1. monoclinic KSbOSe (Cc, No. 9): r2SCAN+rVV10 effective hole mass along the crystallographic c axis 0.49 mₑ, effective mass of holes in the b direction 2.1 mₑ, hole effective mass perpendicular to the bc plane 3.8 mₑ
2. C2H6BF4N5 (P-1): r2SCAN+rVV10 effective hole mass along a direction 14° from the a axis 9.6 mₑ, hole mass m$_{h}$ at 11 degrees from [10$\bar{1}$] 25 mₑ
3. AlPO4 (P21): DFT (r2SCAN) effective mass of holes in the b direction 1.6 mₑ, hole effective mass along the a axis 3.8 mₑ
4. orthorhombic Gd$_{2}$(CN$_{2}$)NI (Cmmm, No. 65): DFT (r2SCAN) effective hole mass along the crystallographic c axis 0.69 mₑ, effective mass of holes in the b direction 3.6 mₑ, hole effective mass along the a axis 4.0 mₑ
5. monoclinic Rb$_{3}$ThCl$_{7}$ (Cm, No. 8): r2SCAN+rVV10 m* of holes at 4° from the normal to (001) 1.7 mₑ, effective mass of holes in the b direction 8.6 mₑ
6. InAlO3 (P63/mmc): DFT (r2SCAN) valence-band hole effective mass within the ab plane 3.1 mₑ, effective hole mass along the crystallographic c axis 1.2 mₑ
7. trigonal Tl$_{3}$Cd$_{2}$MnCl$_{9}$ (P$\bar{3}$m1, No. 164): r2SCAN+U+rVV10 valence-band hole effective mass within the ab plane 0.75 mₑ, effective hole mass along the crystallographic c axis 0.86 mₑ
8. monoclinic RbVF$_{4}$ (C2/c, No. 15): r2SCAN+U effective hole mass along the crystallographic c axis 6.4 mₑ, effective mass of holes in the b direction 6.8 mₑ
9. triclinic C$_{16}$H$_{28}$Mg$_{3}$N$_{2}$O$_{24}$ (P$\bar{1}$, No. 2): r2SCAN+rVV10 valence-band hole effective mass at an angle of 4° to c 9.2 mₑ
10. SrNd2Al2O7 (I4/mmm): DFT (r2SCAN) valence-band hole effective mass within the ab plane 0.95 mₑ
11. YAs3O9 (Cc): DFT (r2SCAN) effective hole mass along a direction tilted 8° from the normal to the b–c plane 4.7 mₑ, valence-band hole effective mass at an angle of 8° to c 6.9 mₑ, effective mass of holes in the b direction 14 mₑ
12. monoclinic C$_{9}$H$_{13}$Cl$_{2}$NO$_{2}$ (P2$_{1}$, No. 4): r2SCAN+rVV10 effective mass of holes in the b direction 6.9 mₑ, m* of holes at 4° from the normal to (001) 38 mₑ
13. triclinic C$_{14}$H$_{15}$N$_{3}$O$_{4}$S (P$\bar{1}$, No. 2): r2SCAN+rVV10 hole mass m$_{h}$ at 19 degrees from [10$\bar{1}$] 18 mₑ, hole mass m$_{h}$ at 5 degrees from [101] 27 mₑ
14. monoclinic BaPb$_{2}$F$_{6}$ (C2/m, No. 12): DFT (r2SCAN) effective mass of holes in the b direction 1.8 mₑ, effective hole mass along a direction tilted 14° from the normal to the b–c plane 8.9 mₑ, valence-band hole effective mass at an angle of 14° to c 24 mₑ
15. monoclinic Ag$_{2}$ZrTe$_{3}$ (C2/m, No. 12): r2SCAN+rVV10 valence-band hole effective mass at an angle of 8° to c 0.26 mₑ, effective mass of holes in the b direction 0.37 mₑ, effective hole mass along a direction tilted 8° from the normal to the b–c plane 0.75 mₑ
16. tetragonal BaYCuFeO$_{5}$ (P4mm, No. 99): r2SCAN+U valence-band hole effective mass within the ab plane 0.39 mₑ